Computed values

1. Tl2FeVF6 (I4/mmm): r2SCAN+U net spin moment 0.00 μB/atom
2. Tl2TeOF4 (Cmcm, orthorhombic): HSE06 hybrid DFT calculated minimum direct band gap 4.59 eV, bandgap calculated with spin–orbit coupling (SOC) 4.29 eV, calculated minimum direct band gap with spin-orbit coupling 4.38 eV
3. FeMn (Cmmm, orthorhombic): MEAM (force field) (remark: without LO-TO splitting) highest-frequency Γ mode without LO–TO splitting 207 cm⁻¹
4. famatinite Cu3SbS4: r2SCAN meta-GGA ε_1 at 633 nm 6.9, imaginary part of the dielectric constant at a wavelength of 633 nm 5.7
5. Be3(BO3)(CO3)(OH) (P2_1, monoclinic): HSE06 hybrid DFT E_f -2.25 eV atom⁻¹
6. CaZnOS (P63mc): r2SCAN meta-GGA elastic constant C11 139 GPa, elastic constant C12 58.0 GPa, elastic constant C13 51.7 GPa, elastic constant C33 111 GPa, elastic constant C44 36.5 GPa
7. CuIrBa2N (P4/mmm, tetragonal), recoil-free γ-ray resonance absorption by iridium-193: r2SCAN+rVV10 Ir Mössbauer shift δ (w.r.t. Ir metal) 1.80 mm/s
8. Hf2Na5F13 (C2/m, monoclinic), substitutional Mg impurity at the Na site (MgNa), Wyckoff site 4i, x = 0.16, y = 0, z = 0.43: r2SCAN with HSE06 band edges (remark: further charges may be stable) zero-phonon energy for hole capture at a centre of charge 0 6.92 eV, Franck–Condon shift for hole capture at charge 0 1.51 eV, mean phonon energy of the q → q + 1 hole-capture transition with q = 0 56 meV, lower limit on the Huang–Rhys factor for hole capture by a center of charge 0 26.8, classical barrier height E_b for nonradiative h⁺ capture at q = 0 4.82 eV, emission peak energy for radiative hole capture in charge state 0 5.40 eV
9. Al4Lu3LaO12 (Im-3m, cubic): r2SCAN meta-GGA volume 10.0 Å^3/atom
10. Pb2Te7O16 (C2, monoclinic): PBE0 calculated bandgap energy 4.79 eV
11. Li3SmS3 (R-3): r2SCAN meta-GGA electron effective mass 1.20 m_0
12. W2Ti3 (R-3m, rhombohedral): DFT-LDA near-Fermi-level density of states (DOS, window half-width ≈ 0.2 eV) 1.229 states/eV per atom
13. GaLu (Cmcm, orthorhombic): r2SCAN meta-GGA ε_2 at 3 eV excluding the intraband (Drude) term 8.2, ε_2 at 5 eV excluding the intraband (Drude) term 11
14. YCuW2O8 (P-1): r2SCAN meta-GGA lowest q = 0 optical phonon frequency ν_opt (minus sign if imaginary) 45.68 cm⁻¹
15. Zr4CuNi (I422): r2SCAN meta-GGA volume 18.6 Å^3/atom
16. GaPSb (Sb fraction 0.5)/MgSe heterojunction (substrate: InP(110)): HSE06 with spin–orbit coupling (remark: this method failed a lab check: barrier for electrons) conduction band discontinuity ΔE_c (positive if higher in MgSe) 0.403 eV
17. InS (Pnnm, orthorhombic): r2SCAN with spin–orbit coupling intrinsic Seebeck coefficient along the b axis at 900 K -741 μV/K, intrinsic Seebeck coefficient along the c axis at 900 K -244 μV/K
18. WNiDyNaO6 (P2_1, monoclinic): r2SCAN+U rigidity modulus 72.4 GPa, Young's modulus of elasticity 187 GPa, Poisson's ratio (μ) 0.29, density ρ 7.70 g cm⁻³, B 152 GPa, A^U 0.05
19. La2MnPd3Sb4 (P-4m2): r2SCAN meta-GGA logarithmic volume derivative of the magnetic moment 0.40, B 91.4 GPa
20. Al2SiTe (I-42d, tetragonal): r2SCAN+rVV10 and r2SCAN (remark: signs depend on the cell's orientation) piezo coefficient d14 3.9 pC/N, piezo coefficient d36 4.1 pC/N
21. HfNi5 (P6/mmm): r2SCAN meta-GGA mean Bader basin volume V_Bader of Hf 13.5 Å³, mean Bader basin volume V_Bader of Ni 12.1 Å³
22. TlLiS (P4/nmm, tetragonal), Tl-on-S antisite defect (TlS): HSE06 hybrid DFT (remark: further charges may be stable) (3+/2+) charge transition level above the VBM 0.97 eV, (3+/2+) charge transition level below the CBM 0.54 eV, (2+/+) charge transition level above the VBM 1.16 eV, (2+/+) charge transition level below the CBM 0.35 eV
23. Au2Cr (I4/mmm, tetragonal), +1.2% axial strain in the [001] direction: DFT-LDA volume 15.7 Å^3/atom
24. VNdO4 (I4_1/amd, tetragonal), electrons as charge carriers: HSE06 hybrid DFT thermoelectric power (TEP) at 300 K with doping of 1e+18 per cubic centimetre -500 μV/K, thermoelectric power (TEP) at 300 K with doping of 1e+19 per cubic centimetre -304 μV/K, thermoelectric power (TEP) at 300 K with doping of 1e+20 per cubic centimetre -128 μV/K, thermoelectric power (TEP) at 300 K with doping of 1e+21 per cubic centimetre -33 μV/K
25. stannite Cu2HgSiTe4 (I-42m), Cu on Hg's site: r2SCAN+rVV10 with HSE06 band edges (0/-) charge transition level above the VBM 0.02 eV, (0/-) charge transition level below the CBM 0.82 eV
26. HfFe2CuC2O4F12 (C2/c, monoclinic), (1 1 0) surface plane: r2SCAN+rVV10 (remark: may be polar) surface energy σ 0.47 J/m²
27. AgMnZr2 (P4/mmm, tetragonal): r2SCAN meta-GGA unscreened Drude plasma energy 4.95 eV, lowest-energy plasmon 13.77 eV, LSPR quality factor −ε′/ε″ (λ = 633 nm) 0.33, solar absorptance of an opaque sample 40 %, T_vis of a 10 nm film 26 %, hyperbolic window width 0.00 eV
28. Ti2AgSe4 (P2/m, monoclinic): r2SCAN meta-GGA mean Bader basin volume V_Bader of Ag 18.9 Å³, mean Bader basin volume V_Bader of Ti 10.0 Å³, mean Bader basin volume V_Bader of Se 28.6 Å³
29. Mo3Hf4 (C2/m, monoclinic): r2SCAN meta-GGA near-Fermi-level density of states (DOS, window half-width ≈ 0.4 eV) 1.120 states/eV per atom
30. Si-III: r2SCAN meta-GGA bulk modulus B_0 92 GPa [experiment: bulk modulus 117 GPa (Si-III (bc8), pressure derivative fixed at 5, compression)]
31. Mn8Ta3Sc (Cm, monoclinic): r2SCAN meta-GGA bulk modulus B_0 94 GPa
32. NiMgGe3 (Cmmm, orthorhombic): r2SCAN meta-GGA ε_2 at 3 eV excluding the intraband (Drude) term 18, ε_2 at 5 eV excluding the intraband (Drude) term 9.7